* Fe2As2TeSe (space group P-1): HSE06 unit cell volume 199.4 Å³, number of formula units Z 2, volume per atom 16.62 Å³
* W3Sn (space group Pm-3n, #223): SCAN+rVV10 unit cell volume (8 atoms) 131.1 Å³, volume per atom 16.38 Å³
* Ho2ZnTiO6 (space group P21/c): PBEsol unit cell volume (Z = 4) 446.4 Å³
* AuCl (space group P42/ncm, #138): MACE-MPA-0+D3(BJ) (machine-learned potential) unit cell volume (8 atoms) 204.4 Å³
* MoWCoNi2Si4 (space group Cm, #8): PET-OMat-S (machine-learned potential) unit cell volume 255.6 Å³, number of atoms in the cell 18
* Mg2Cu3P (space group R-3m, #166): r2SCAN+D3(BJ)-ATM unit cell volume (hexagonal axes) 246.5 Å³, number of atoms in the cell 18, volume per atom 13.70 Å³
* MgCoF6 (space group P21/c, #14): r2SCAN+U unit cell volume (16 atoms) 183.8 Å³
* CsCl2 (space group C2/m, #12): PBEsol+D3(BJ) unit cell volume 411.0 Å³, number of formula units Z 4, volume per atom 34.25 Å³
* RuPdZn2 (space group Pmm2, #25): LDA unit cell volume 53.45 Å³, number of formula units Z 1
* NbWMo2S8 (space group P3m1): GFN1-xTB (tight binding) unit cell volume 205.8 Å³, number of atoms in the cell 12
* Ga3BN2P2 (space group P-4m2, #115): PBEsol unit cell volume (Z = 1) 106.7 Å³
* Zr2V3Ir (space group R-3m): HSE06 unit cell volume (hexagonal axes, 18 atoms) 293.6 Å³, volume per atom 16.31 Å³
* Ti6PdIn (space group Pm-3, #200): r2SCAN unit cell volume 136.1 Å³, number of atoms in the cell 8, volume per atom 17.01 Å³
* antifluorite Li2S (space group Fm-3m, #225): MS2 unit cell volume 179.5 Å³, number of atoms in the cell 12
* PtCoCu2Al4 (space group I4/mmm, #139): rVV10 unit cell volume (16 atoms) 214.7 Å³, volume per atom 13.42 Å³
* Y2AuAl2 (space group P4/mbm, #127): r2SCAN unit cell volume (Z = 2) 220.4 Å³